First-principles data

According to r²SCAN, TiIr3Al2 (space group P4/mmm, No. 123) has a permittivity at 633 nm (ε1) of 6.1 and a permittivity at 633 nm (ε2) of 16.
According to r²SCAN+rVV10, a film of aluminum antimonide (110) on cubic gallium nitride (110) has a work of separation of 1.53 J/m², a shortest distance across of 1.91 Å and an interface dipole of 0.45 eV.
At the r²SCAN level, Ba2SnTaO6 (space group I4/m, No. 87) shows a width of hyperbolic range of 0.00 eV and a mean interband ε2 from 800 to 2500 nm of 0.04.
At the PBEsol level, a neutral missing Be atom (VBe) (14-fold site) in Be12Nb (space group I4/mmm, No. 139) (52 atoms/cell) shows a density of states within about 0.4 eV of the Fermi level of 0.224 states/eV per atom.
At the r²SCAN+rVV10 level, Im-3m Ta(110) on P-4m2 AlGaAs2(100) [zincblende (110)] shows a shortest distance across of 2.48 Å and an interface dipole of 0.674 eV.
According to r²SCAN with HSE06 band edges, a substitutional In dopant (InGe) in 4H-germanium (Wyckoff 4f, x = 1/3, y = 2/3, z = 0.16, chemical potentials most favourable to this defect) has a formation energy with Fermi level at valence band top (charge 0) of 0.67 eV and a formation energy with Fermi level at valence band top (charge -1) of 0.69 eV.
At the r²SCAN level, Ti3Rh4Cu (space group R-3m, No. 166) shows a mean Bader basin volume (Ti) of 9.1 Å³, a mean Bader basin volume (Rh) of 18.5 Å³ and a mean Bader basin volume (Cu) of 12.2 Å³.
At the r²SCAN level, trirutile zinc antimonate (T = 300 K) shows a lattice thermal conductivity of 19 W/(m K), an isotopically pure lattice thermal conductivity of 20 W/(m K), a lattice thermal conductivity in 100 nm grains of 11 W/(m K), a lattice thermal diffusivity of 7.1 mm²/s, an isochoric heat capacity of 2.70 MJ/(m³ K) and a heat capacity weighted anharmonic linewidth percent of frequency of 1.1.
At the MACE-MPA-0 (machine-learned potential) level, Mo2As2P (space group Cm, No. 8) shows a shear modulus (Hill average) of 60.13 GPa, a Young's modulus (Hill average) of 159.1 GPa, a highest zone-centre vibration of the computed cell of 309.8 cm⁻¹, an energy relative to the Imm2 order with 30% unlike pairs of -32.07 meV/atom, a Poisson's ratio (Hill average) of 0.323 and a longitudinal speed of sound in a polycrystal of 5.565 km/s.
At the r²SCAN+U level, CrVMo2O6 (space group R3, No. 146) shows a distance to the next valence band of its spin of 0.00 eV.
At the HSE06 level, the vacancy-H pair (V_Ge–H_i) in zinc blende SiGe (space group F-43m, No. 216) (ordered arrangement of the alloy atoms) (remark: v_Ge–H_i(0) can rearrange into a lower defect; shallow levels aren't counted) shows a highest stable charge of 0 e.
At the r²SCAN level, the (0001) surface of Ba2H3I (space group P-3m1, No. 164) (terminated by a half-occupied layer of I over Ba) shows an empty surface states below conduction bottom of 0.17 eV and a tensile surface stress averaged over directions of 0.0 N/m.
At the r²SCAN+rVV10 level, Cs3NaPt2(CN)8·3H2O (space group C2/c, No. 15) shows a mean Bader charge (Cs) of 0.90 e, a mean Bader charge (Na) of 0.90 e, a mean Bader charge (Pt) of 0.64 e, a mean Bader charge (C) of 0.86 e, a mean Bader charge (O) of -1.24 e and a mean Bader charge (N) of -1.46 e.
According to r²SCAN+rVV10 shifted to the HSE06 gap, Ra2PoBr2 (space group P-3m1) has a refractive index at 589 nm (across c) of 2.21 and a refractive index at 589 nm (along c) of 2.15.
According to r²SCAN, Mg14GaSb (space group P-6m2, No. 187) has a resistivity times mean free path along worst axis of 19.6 ×10⁻¹⁶ Ω m².
According to HSE06, the (110) surface of beta-silver mercury iodide (terminated by a half-occupied layer of AgI2 over I, from the bulk band edges) has a surface electron affinity of 4.70 eV.
According to HSE06+SOC, valence-band holes in Bi3InSe6 (space group R3m, No. 160) has a Seebeck coefficient at 300 K (doping 1e+18 per cm³) of 340 μV/K, a Seebeck coefficient at 300 K (doping 1e+19 per cm³) of 165 μV/K and a Seebeck coefficient at 300 K (doping 1e+20 per cm³) of 58 μV/K.
According to r²SCAN, PdCu2 (space group I4/mmm, No. 139) has a colour CIELAB (L*) of 83, a colour CIELAB (a*) of 0.00, a colour CIELAB (b*) of 5 and a colour CIELAB (C*) of 5.
According to r²SCAN, In5GaAs2Sb4 (space group Cm) (+1% biaxial strain in the (010) plane, other dimensions held) has an energy relative to the unstrained cell of 2.170 meV/atom and a mean in-plane stress, positive in tension of 1.116 GPa.
According to r²SCAN, Zr4Ni7Ge6 (space group Im-3m, No. 229) has a nearest neighbours (Ni–Ge) of 2.45 Å and a nearest neighbours (Zr–Ni) of 2.79 Å.
At the PBEsol level, NaSbW2O8 (space group I-4, No. 82) shows a lowest optical phonon at the zone centre (negative if imaginary) of -76.87 cm⁻¹, a mean electronic relative permittivity of 5.548, a long-wavelength refractive index (mean over directions) of 2.356 and a birefringence (extraordinary less ordinary index) of -0.122.
At the HSE06 with spin-orbit coupling level, Sr3Hf2O7 (space group Cmc21, No. 36) shows a band gap with spin-orbit coupling in HSE06 of 5.78 eV, a spin splitting at the valence edge in HSE06 of 33 meV, a Rashba coefficient of the valence edge in HSE06 of 0.33 eV Å, a share of the valence edge's spins on one axis in HSE06 of 98 %, an overall share of the valence edge's spins on one axis in HSE06 of 92 % and a spin splitting at the conduction edge in HSE06 of 46 meV.
At the PET-OMat-S (machine-learned potential) level, CeCuHf2N4 (space group Cmcm, No. 63) shows a lowest optical phonon at the zone centre (negative if imaginary) of 62.59 cm⁻¹.
At the r²SCAN level, LaYCu2As4 (space group P4mm, No. 99) shows an electrons per atom (filled shells, La 5d) of 2.2, an electrons per atom (filled shells, La 4f) of 0.2, a band centre from the Fermi level (filled shells, La 4f) of -1.73 eV, an electrons per atom (filled shells, Y 4d) of 2.1, an electrons per atom (filled shells, Cu 3d) of 9.7 and a band centre from the Fermi level (filled shells, Cu 3d) of -2.96 eV.
At the r²SCAN+rVV10 level, LiBC4N4 (lithium tetracyanoborate) (space group P-43m, No. 215) shows a depth of the self-trapped hole's level of 1.21 eV and a hole self-trapping energy of 0.42 eV.
At the r²SCAN+D3(BJ) level, Ga2SeS (space group Cm) shows a transverse speed of sound in a polycrystal of 1.947 km/s and an elastic Debye temperature of 225.2 K.
At the PBE+D3 level, alpha-CoI2 (space group P-3m1) shows a spin moment of Co of 1.18 μB.
According to r²SCAN, α′-alane has a mean longitudinal polar phonon of 136 meV.
At the r²SCAN level, chalcopyrite CuAlSe2 (space group I-42d) (remark: signs depend on the cell's orientation) shows a piezoelectric stress coefficient (e14) of 0.06 C/m² and a piezoelectric stress coefficient (e36) of 0.03 C/m².
According to r²SCAN+rVV10, the (001) surface of CsCu2Sb (space group P4/nmm, No. 129) has a surface energy of 0.16 J/m2.
At the r²SCAN level, SmMn6Ge6 (space group P6/mmm, No. 191) shows a net moment without 4f moments of 0.00 μB per formula unit.
According to r²SCAN, AgBiIn4S8 (space group R3m) has a mean Bader basin volume (Ag) of 23.2 Å³, a mean Bader basin volume (Bi) of 21.3 Å³, a mean Bader basin volume (In) of 16.6 Å³ and a mean Bader basin volume (S) of 28.1 Å³.